[r2SCAN+rVV10] C13H16O4S2 (space group P21): electron occupation of the 3p subshell per sulfur atom = 1.8, VBM-referenced center of mass of the occupied S 3p partial DOS = -6.26 eV
[r2SCAN+D4] CuSe3Br (space group Pmna): single-crystal elastic constant C33 = 58.1 GPa, single-crystal elastic constant C44 = 15.8 GPa, single-crystal elastic constant C66 = 9.3 GPa
[r2SCAN meta-GGA] AgBiVO5 (space group C2/c): ρ_calc = 6.18 g/cm3
[r2SCAN meta-GGA] Cs4UO5 (space group I4/m): average volume per atom = 23.7 Å³ per atom
[r2SCAN with spin–orbit coupling] chalcopyrite Ga0.5Al0.5As (space group I-42d): Seebeck coefficient at zero doping and 900 K with 1/τ(E) ∝ DOS(E) = 11 μV/K
[r2SCAN+U] K2Np3O8(SeO3)2 (space group P-1): spontaneous magnetization = 0.033 T
[r2SCAN with HSE06 band edges] pyrite-type SnO2, Nb replacing Sn (Nb_Sn) (remark: further charges may be stable): ε(+1/0) − Ev = 2.56 eV, Ec − ε(+1/0) = 0.01 eV
[r2SCAN+rVV10] KAg2BiCl6 (space group R3): principal EFG component Vzz at the K site = 0.83 ×10²¹ V/m², EFG asymmetry parameter η at the K site = 0.00, K quadrupolar coupling magnitude = 1.21 MHz, K NQR frequency ν_NQR (highest line) = 0.604 MHz, principal EFG component Vzz at the Bi site = -2.18 ×10²¹ V/m², EFG asymmetry parameter η at the Bi site = 0.00